{"compound": "ZnCoPdO₄", "space_group": "Imma", "method": "r2SCAN+U", "magnetic moment per formula unit [μB]": 0.00}
{"compound": "RuPoBr6", "space_group": "P-31c", "method": "HSE06+D3", "magnetic moment [μB/formula unit]": 0.00}
{"compound": "LaCoC₂", "space_group": "Amm2", "method": "DFT (r2SCAN)", "magnetic moment [μB/formula unit]": 0.00}
{"compound": "Fe₂Si₃", "space_group": "P4̄c2", "method": "DFT (r2SCAN)", "total spin moment [μB per formula unit]": 0.00}
{"compound": "Mn₂FeTe₃", "space_group": "Pmmn", "method": "r2SCAN+rVV10", "magnetic moment per formula unit [μB]": 0.00}
{"compound": "Cu4Si5S8", "space_group": "I-4m2", "method": "hybrid DFT (HSE06)", "total spin moment [μB per formula unit]": 0.00}
{"compound": "LiMg7Hg23BS32", "space_group": "P1", "method": "HSEsol", "magnetic moment [μB/formula unit]": 0.00}
{"compound": "TiNbCd₈", "space_group": "P4/m", "method": "DFT (PBEsol)", "remark": "doubtful; another spin order may be lower", "total magnetic moment per formula unit [μB]": 2.62}
{"compound": "Ca₂NiS", "space_group": "Cmcm", "method": "DFT (r2SCAN)", "M_tot per f.u. [μB]": 0.00}
{"compound": "TiCrAs₂", "space_group": "P3̄m1", "method": "DFT (r2SCAN)", "net moment [μB/formula unit]": 0.00}
{"compound": "Li2HgS2", "space_group": "P-4m2", "method": "DFT (r2SCAN)", "net magnetic moment [μB per formula unit]": 0.00}
{"compound": "Fe₈Ni", "space_group": "R3̄", "method": "DFT (r2SCAN)", "net moment per formula unit [μB]": 22.3}
{"compound": "Zr2Co3NiSi4", "space_group": "C222", "method": "DFT (r2SCAN)", "remark": "another spin order may be lower", "magnetic moment [μB/formula unit]": 0.92}
{"compound": "MgCr₃(SO₄)₆", "space_group": "R3", "method": "r2SCAN+U", "total magnetic moment [μB per formula unit]": 8.00}
{"compound": "LiCu₃Re₆Te₃S₈", "space_group": "R3̄c", "method": "DFT (r2SCAN)", "net magnetic moment [μB/formula unit]": 0.00}
{"compound": "Mn₂Sn", "space_group": "C2/m", "method": "DFT (r2SCAN)", "net moment [μB/formula unit]": 0.00}